Y8PtAs3Se4 (space group #166) was studied in r2SCAN, where its partial DOS of Y 4d states at EF per eV and Y atom equals 0.82, its partial DOS of Pt 5d states at EF per eV and Pt atom equals 0.14, its partial DOS of As 4s states at EF per eV and As atom equals 0.003, its partial DOS of As 4p states at EF per eV and As atom equals 0.10 and its partial DOS of Se 4p states at EF per eV and Se atom equals 0.071.

LaGaSnGe (space group #47) was studied in r2SCAN, where its partial DOS of Ge 4s states at EF per eV and Ge atom equals 0.035 and its partial DOS of Ge 4p states at EF per eV and Ge atom equals 0.43.

Within r2SCAN, V3Se2S2 (space group #12) is found to have a partial DOS of V 3d states at EF per eV and V atom of 0.11, a partial DOS of Se 4p states at EF per eV and Se atom of 0.017 and a partial DOS of S 3p states at EF per eV and S atom of 0.021.

Ca2MgPt4Sb3 (space group P-4m2) was studied in r2SCAN, where its partial DOS of Ca 3d states at EF per eV and Ca atom equals 0.32, its partial DOS of Pt 5d states at EF per eV and Pt atom equals 0.31, its partial DOS of Sb 5s states at EF per eV and Sb atom equals 0.048 and its partial DOS of Sb 5p states at EF per eV and Sb atom equals 0.43.

Ba2AuZn (space group Amm2) was studied in r2SCAN, where its partial DOS of Ba 5d states at EF per eV and Ba atom equals 1.09, its partial DOS of Au 5d states at EF per eV and Au atom equals 0.042 and its partial DOS of Zn 3d states at EF per eV and Zn atom equals 0.006.

Gd3Ni5Al19 (space group #63) was studied in r2SCAN, where its partial DOS of Gd 5d states at EF per eV and Gd atom equals 0.42, its partial DOS of Gd 4f states at EF per eV and Gd atom equals 0.041, its partial DOS of Ni 3d states at EF per eV and Ni atom equals 0.18 and its partial DOS of Al 3p states at EF per eV and Al atom equals 0.17.

Within r2SCAN, La2MgAl3 (space group #194) is found to have a partial DOS of La 5d states at EF per eV and La atom of 0.74, a partial DOS of La 4f states at EF per eV and La atom of 0.086 and a partial DOS of Al 3p states at EF per eV and Al atom of 0.26.

MgZnSn2 (space group P4/mmm) was studied in r2SCAN, where its partial DOS of Zn 3d states at EF per eV and Zn atom equals 0.008, its partial DOS of Sn 5s states at EF per eV and Sn atom equals 0.079 and its partial DOS of Sn 5p states at EF per eV and Sn atom equals 0.43.